DFT results

Calculations on FeO₆Pb₂Zr (space group #225) with PBEsol (remark: another spin order may be lower) yield a net magnetic moment of 2.0 μB/formula unit.
Calculations on CaMn₂O₉Ta₂ (space group #36) with r²SCAN (remark: another spin order may be lower) yield a net magnetic moment of 8.01 μB/formula unit.
With LDA, we obtain for Br₆GeMn₂ (space group #163) (remark: another spin order may be lower) a net magnetic moment of 10.00 μB/formula unit.
With PBE, we obtain for TaCrN2 (space group P-6m2) (remark: another spin order may be lower) a net magnetic moment of 0.73 μB/formula unit.
With r²SCAN, we obtain for Ag₇Cd₄Ge₄KS₁₆ (space group #1) a net magnetic moment of 0.00 μB/formula unit.
Calculations on cubic scandium dodecaboride with r²SCAN yield a net magnetic moment of 0.00 μB/formula unit.
Calculations on wakefieldite (cerium vanadate) with B3LYP (remark: in its own antiferromagnetic order) yield a net magnetic moment of 0.00 μB/formula unit.
With PBEsol, we obtain for MnSi₂Zr (space group #31) (remark: another spin order may be lower) a net magnetic moment of 0.98 μB/formula unit.
Calculations on As₂BaFeO₈ (space group #12) with r2SCAN+U yield a net magnetic moment of 0.00 μB/formula unit.
With vdW-DF-cx, we obtain for FSeTl₃ (space group #161) a net magnetic moment of 0.00 μB/formula unit.
With r2SCAN+rVV10, we obtain for VI2 (space group P2/m) a net magnetic moment of 3.0 μB/formula unit.
Calculations on MnP₄Si₂ (space group #8) with r²SCAN yield a net magnetic moment of 1.00 μB/formula unit.
With r2SCAN+rVV10, we obtain for Rb₃S₆Sr₂U (space group #12) a net magnetic moment of 1.00 μB/formula unit.
Calculations on AgHg₂InTe₄ (space group #111) with HSEsol yield a net magnetic moment of 0.00 μB/formula unit.
With r²SCAN, we obtain for ErMg (space group #221) (remark: other calculations of this phase find no net moment) a net magnetic moment of 2.93 μB/formula unit.
Calculations on As₂CrPt₃ (space group #72) with r2SCAN+rVV10 (remark: not the ground state) yield a net magnetic moment of 2.83 μB/formula unit.
Calculations on O₁₀RbV₄ (space group #71) with r²SCAN (remark: the magnetic order is undecided) yield a net magnetic moment of 1.00 μB/formula unit.
Calculations on AsCoFeLaN (space group #36) with HSE06 (remark: doubtful; another spin order may be lower) yield a net magnetic moment of 1.89 μB/formula unit.
With r²SCAN, we obtain for Cr₂NbNi₉ (space group #123) a net magnetic moment of 5.47 μB/formula unit.
With r2SCAN+U, we obtain for Cs2V5O13 (space group I4mm) a net magnetic moment of 0.00 μB/formula unit.
With PBE+U, we obtain for CdCr4O7 (space group C2/c) (remark: another spin order may be lower) a net magnetic moment of 12.0 μB/formula unit.
With r2SCAN+SOC, we obtain for MnS (manganese sulfide) (space group #119) a net magnetic moment of 0.00 μB/formula unit.
Calculations on CoLiO₆Si₂ (space group #9) with PBE+U (remark: another spin order may be lower) yield a net magnetic moment of 4.0 μB/formula unit.
With PBE, we obtain for B₄LaOs₂W₂ (space group #81) a net magnetic moment of 0.00 μB/formula unit.